1. Cs4Co3F10 in P-1: HSE06 hybrid DFT computed bandgap energy 4.76 eV
2. CaCoNiGa2 in P42/mmc, on the lattice of CaCoNiSi2: v2-sregTM computed bandgap energy 0.00 eV
3. bismuthinite (bismuth sulphide), (100) in-plane biaxial strain of +1.5%, no out-of-plane cell relaxation: evGW0@r2SCAN computed bandgap energy 1.98 eV; vs measured: unstrained Bi2S3 (Pnma): band gap = 1.3 eV (direct)
4. VPd2Au in R-3m: SCAN computed bandgap energy 0.00 eV
5. ScZrAuZn in P4mm, #99: TM computed bandgap energy 0.00 eV
6. Li2CaMgAl2N4 in P-1, #2: HSE06 hybrid DFT computed bandgap energy 4.26 eV
7. La2C2N4BrCl in P-1, #2, (2+2) SL: PBE0@PBE computed bandgap energy 6.07 eV
8. 21R-SiC in R3m, +1.2% uniaxial strain along [1-100]: DFT (PBEsol) computed bandgap energy 1.66 eV; vs measured: unstrained SiC (21R, R3m): band gap = 2.86 eV (4.2 K, indirect, exciton gap (exciton binding energy not added))
9. SbSe2 in C2/m, #12: r2SCAN meta-GGA computed bandgap energy 1.00 eV
10. NaSr3TaO6 in R-3c: HSE06 hybrid DFT computed bandgap energy 5.47 eV
11. MgMn2Hg2Te5 in Imm2, #44: HSE06 hybrid DFT computed bandgap energy 1.11 eV
12. MgAg2SnS4 in P-42m, #111, (001) in-plane biaxial strain of -1%: HSE06 hybrid DFT computed bandgap energy 1.68 eV
13. CaMoF5 in C2/c, #15: HSE06 hybrid DFT computed bandgap energy 3.72 eV
14. CaZn2AlSi in Imm2, #44, (010) face, 12.3-Å-thick slab: HSE06 hybrid DFT computed bandgap energy 0.00 eV
15. Pb2Br3F in C2/m, #12: HSE06 hybrid DFT computed bandgap energy 3.34 eV
16. cadmium pertechnetate (CdTc2O8) in P-3m1, #164: HSE06 hybrid DFT computed bandgap energy 4.71 eV